First-principles data

LuAuO2 in R-3m / MACE-MPA-0 (machine-learned potential) / unit cell volume (hexagonal axes) 189.2 Å³ / number of formula units Z 3 / volume per atom 15.77 Å³
tetragonal Bi3O4I in P4/mmm, no. 123 / r2SCAN+rVV10 / unit cell volume (8 atoms) 151.4 Å³
monoclinic AlGa3Sb3As in Pm, no. 6 / DFT (PBEsol) / unit cell volume 217.4 Å³ / number of formula units Z 1
B2 ZnLu in Pm-3m, no. 221 / r2SCAN meta-GGA / cell volume V (2 atoms) 41.38 Å³
orthorhombic CuPt5Pd6 in Cmmm, no. 65 / r2SCAN meta-GGA / cell volume (Z = 2) 355.0 Å³
hexagonal IrLaSb in P-62m, no. 189 / r2SCAN meta-GGA / unit cell volume (9 atoms) 208.7 Å³
monoclinic Fe15ZrP64 in C2, no. 5 / r2SCAN meta-GGA / unit cell volume (Z = 2) 2307 Å³ / volume per atom 14.42 Å³
ZrRuFeSi in Imm2 / HISS / cell volume V (8 atoms) 109.4 Å³
monoclinic Ga2PAs in Pm, no. 6 / r2SCAN meta-GGA / unit-cell volume (12 atoms) 257.5 Å³
triclinic SbAsP2 in P1, no. 1 / MACE-MPA-0+D3(BJ) (machine-learned potential) / unit cell volume (4 atoms) 85.77 Å³ / volume per atom 21.44 Å³
orthorhombic AlWS4 in Cmmm, no. 65 / DFT (PBEsol) / volume of the conventional unit cell 223.0 Å³ / number of atoms in the cell 12
tetragonal Ni2CoV in I4/mmm, no. 139 / r2SCAN meta-GGA / unit-cell volume (Z = 2) 87.84 Å³